Crystal & Space group & System & Functional & Remark & Result \\
\hline
ordered AlSb0.5P0.5 & I-42d & neutral Vac_Sb center, Sb-rich chemical potentials & r²SCAN+rVV10 & - & unrelaxed formation energy 4.51 eV; change of net moment 1 μB \\
Sn2SbO6 & P42/mnm & - & DFT (r2SCAN) & - & interband ε2 (0.5 eV) 7.4; interband ε2 (0.75 eV) 2.0; interband ε2 (1 eV) 0.74; interband ε2 (1.25 eV) 0.30; interband ε2 (1.5 eV) 0.18; interband ε2 (2 eV) 3.1 \\
PaBe13 & Fm-3c & - & DFT (r2SCAN) & - & states at Fermi level with spin-orbit coupling 0.31 per eV per atom \\
Ga6AsP2Sb3 & C2/m & - & DFT (PBEsol) & - & bulk modulus 73 GPa \\
HfZrW2C2N2 & C2/m & - & SevenNet-0 (machine-learned potential) & without LO-TO splitting & highest zone-center phonon 590 cm⁻¹ \\
HoAl3 & R-3m & - & DFT (r2SCAN) & - & formation energy -0.47 eV per atom \\
Ru7IrO16 & Immm & temp. 600 K & DFT (r2SCAN) & - & lattice thermal conductivity 21 W/(m K); isotopically pure lattice thermal conductivity 21 W/(m K); lattice thermal conductivity in 100 nm grains 12 W/(m K); lattice thermal diffusivity 5.8 mm²/s; isochoric heat capacity 3.59 MJ/(m³ K); heat capacity weighted anharmonic linewidth percent of frequency 1.0 \\
amorphous (SnO2)0.56(ZnO)0.297(Al2O3)0.103(In2O3)0.04 & - & - & r²SCAN+rVV10 & a learned potential made the glass & Cahill-Pohl minimum thermal conductivity at 300 K 1.0 W/(m K); Cahill-Pohl minimum thermal conductivity at high temperature 1.1 W/(m K); longitudinal speed of sound 5.31 km/s; transverse speed of sound 2.79 km/s \\
Sc2CuGa3 & Pmm2 & - & DFT (r2SCAN) & - & plasma frequency 4.52 eV; rms Fermi velocity 4.69 ×10⁵ m/s; resistivity times mean free path 12.7 ×10⁻¹⁶ Ω m²; lowest plasma frequency 3.96 eV; highest plasma frequency 5.45 eV; resistivity times mean free path along best axis 9.07 ×10⁻¹⁶ Ω m² \\
B2PAs & P-4m2 & 12 GPa & hybrid DFT (HSE06) & - & calculated smallest direct gap 1.923 eV \\
La4NiCu3 & Pmm2 & - & DFT (r2SCAN) & - & electrons per atom (filled shells, La 5d) 2.4; band centre from the Fermi level (filled shells, La 5d) -1.72 eV; electrons per atom (filled shells, La 4f) 0.2; band centre from the Fermi level (filled shells, La 4f) -1.53 eV; electrons per atom (filled shells, Ni 3d) 8.9; band centre from the Fermi level (filled shells, Ni 3d) -1.73 eV \\
MgNi14Ir & Amm2 & - & r²SCAN + SOC & - & magnetic hardness parameter 0.80; bound on the energy product 86 kJ/m³; spin magnetisation 0.66 T \\